Computed values

KBe2(BO3)F2 [R-3c, No. 167], at 300 K by r²SCAN → frequency below which heat is carried in 100 nm grains (90%) 591 cm-1
V5Mo4Rh [P4/mmm, No. 123] by r²SCAN → bulk modulus 239 GPa
I8Br3Cl [P1, No. 1] by r2SCAN+D3(BJ) → bulk modulus 9 GPa
RbSn2VF8 [P-1, No. 2] by r2SCAN+U+rVV10 → electron density of states mass 11 m_e, effective density of conduction states at 300 K 9.1e+20 per cm³, distance to the next conduction band of its spin 1.50 eV, distance to the conduction bottom of the other spin 1.22 eV, hole mass 6.0 m_e, hole density of states mass 4.3 m_e
MgZnSeS [P3m1, No. 156], (11-20)-oriented surface by r2SCAN+rVV10 → surface ionization energy 6.19 eV
Zr3As [Cmcm, No. 63] by r²SCAN → bulk modulus 119 GPa
stannite Cu2CdGeSe4 [I-42m, No. 121], electrons in the conduction band by HSE06 + SOC → highest power factor over relaxation time (300 K) 1.7 ×10¹⁰ W/(m K² s), highest power factor over relaxation time (600 K) 6.9 ×10¹⁰ W/(m K² s), highest power factor over relaxation time (900 K) 15 ×10¹⁰ W/(m K² s)
spinel CdRh2O4 by r²SCAN → calculated band gap 1.26 eV
Cu2Ni2O5 [Pna21, No. 33] by the learned potential PET-OMATPES, at its own relaxed structure and not DFT's → volume in a learned potential, at its own relaxed structure 9.70 Å³ per atom, formation energy in a learned potential, at its own relaxed structures -0.894 eV per atom, energy above rivals in a learned potential, at its own relaxed structures 51 meV per atom
CuScGeS4 [I-4, No. 82] by HSE → calculated smallest direct gap 2.970 eV
Ca3NiAl3Ge2 [P-62m, No. 189] by r²SCAN → shear modulus 54.0 GPa, Young's modulus 129 GPa, Poisson ratio 0.19, density 3.77 g/cm³, hydrostatic bulk modulus 69.8 GPa, universal anisotropy index 0.24
Rb2PaNp2Se6 [C2/m, No. 12] by HSE → calculated band gap 1.81 eV
Sc2GaSn3 [I41/amd, No. 141] by r²SCAN → resistivity times mean free path along worst axis 37.7 ×10⁻¹⁶ Ω m²
Sr6BiAl(BO3)6 [R-3, No. 148] by r²SCAN → energy above hull 0.0 meV/atom, cohesive energy 6.21 eV/atom, density 4.68 g/cm³, formation energy with spin-orbit coupling -2.913 eV/atom
CsCoCl3·2H2O [Pcca, No. 54] by r2SCAN+U → hole mass (along a) 2.7 m_e, hole mass (along c) 14 m_e, hole mass (along b) 21 m_e
NbZn5 [Cmmm, No. 65] by r²SCAN → calculated band gap 0.00 eV
ThPb3 [Pm-3m, No. 221] by r²SCAN → mean on site force constant (Th) 54 N/m, mean on site force constant (Pb) 61 N/m
Al5N2As3 [I-4m2, No. 119] by GGA-PBEsol → elastic constant C13 73.20 GPa, elastic constant C33 151.3 GPa, elastic constant C44 55.54 GPa, Poisson's ratio (Hill average) 0.278, Vickers hardness (empirical estimate) 8.411 GPa, longitudinal speed of sound in a polycrystal 6.861 km/s
Na2HgO2 [I4/mmm, No. 139], carbon at the oxygen position by r2SCAN with HSE06 band edges → zero phonon line (electron capture at charge +1) 1.59 eV, relaxation energy (electron capture at charge +1) 0.44 eV, mean phonon energy (electron capture at charge +1) 67 meV, classical barrier to nonradiative capture (electron capture at charge +1) 0.74 eV, emission peak if radiative (electron capture at charge +1) 1.15 eV, emission width at 300 K (electron capture at charge +1) 0.44 eV
NaCaSiO3(OH) [P21] by r²SCAN → electron Frohlich coupling 2.89, electron polaron binding 184 meV, electron polaron mass 0.86 m_e, hole Frohlich coupling 11.3, mean longitudinal polar phonon 61 meV
Ta2Ru5ZnB2 [P4/mbm] by r²SCAN → states at Fermi level with spin-orbit coupling 0.47 per eV per atom, cohesive energy with spin-orbit coupling 6.44 eV/atom
GaN(10-10)–Cu2Sb interface by r²SCAN → interface energy 1.53 J/m²
ZrPt2S5Se [P3m1] by DFT-LDA (remark: doubtful: the gap is so narrow that the bands may be inverted) → electron effective mass 0.45 electron masses
Sr2CoRhO6 [C2/m] by r2SCAN+U → density 6.03 g/cm³
LaPdAg2In4 [R-3m] by r²SCAN → states at the Fermi level 0.43 per eV per atom
Zr4Rh5Ir [C2/m] by r²SCAN → states at the Fermi level per eV per atom of its element (Zr 4d) 0.34, states at the Fermi level per eV per atom of its element (Rh 4d) 0.31, states at the Fermi level per eV per atom of its element (Ir 5d) 0.33
LaYCu2O2Se2 [P4mm, No. 99] by r²SCAN → formation energy -2.19 eV per atom
C12H9NO3S2 [P-1, No. 2] by r2SCAN+rVV10 → energy above hull 326 meV/atom, cohesive energy 5.02 eV/atom, density 1.68 g/cm³
Sr3Ga2O6 [R-3m, No. 166], (10-10)-oriented surface by r²SCAN (remark: perhaps lowered by a distortion) → surface energy 1.00 J/m²
Bi6TeO12 [R-3, No. 148] by HSE → calculated band gap 3.59 eV
ZrNi4 [Imma, No. 74] by r²SCAN → states at the Fermi level 0.50 per eV per atom
NbNiRhZn [I-4m2, No. 119] by r²SCAN → unscreened plasma energy of free electrons 1.98 eV, least unscreened plasma energy over polarisations 1.79 eV, lowest plasmon 14.38 eV, sunlight absorbed by an opaque piece 43 %, daylight through a 10 nm film 14 %, width of hyperbolic range 0.00 eV